First-principles data

According to HSE06, BaSr3Te4 in Pm-3m has a computed band gap of 2.43 eV.

According to r²SCAN, K₃Cu₃Mo₂S₇ (potassium copper molybdenum sulfide) in P2₁, No. 4 has a bulk modulus B_0 of 21 GPa.

According to r²SCAN, MgO in Fm-3m has a crystallographic density D_x of 3.63 g/cm^3, an energy relative to competing phases of -1584 meV atom⁻¹ and a cohesive energy of 5.26 eV atom⁻¹. In experiments on MgO (Fm-3m), the density is 3.58 g/cm³ (Irtran 5) and the cohesive energy is 993 kJ/mol.

According to r²SCAN, InGa₂BSb₄ in R3m, No. 160 has a crystallographic density D_x of 5.646 g/cm^3, an average nearest-neighbor distance of 2.545 Å, a cell parameter a of 4.258 Å, a unit-cell edge length c of 42.26 Å and an average distance from the Sb site to its first coordination shell of 2.623 Å.

At the r²SCAN level, the (101) face of RbAuO (rubidium gold oxide) in I4/mmm, No. 139 (top layer half a plane of Rb, then O) shows a computed E_g(surface) of 1.79 eV.

At the r²SCAN level, Mg₂RhZn₃ intermetallic in R3̄m, No. 166 shows a worst-axis ρ_0λ of 13.5 ×10⁻¹⁶ Ω m².

According to r²SCAN, AlTaO4 in Pbcn has an elastic compliance constant s11 at T = 0 K of 3.45 1/TPa, an elastic compliance constant s22 at T = 0 K of 2.98 1/TPa, an elastic compliance constant s33 at T = 0 K of 3.18 1/TPa, an elastic compliance constant s12 at T = 0 K of -0.99 1/TPa, an elastic compliance constant s13 at T = 0 K of -1.17 1/TPa and an elastic compliance constant s23 at T = 0 K of -0.70 1/TPa.

According to r2SCAN+rVV10, Sr₂GeS₄ in Pnma, No. 62 has an E_f of -1.63 eV atom⁻¹.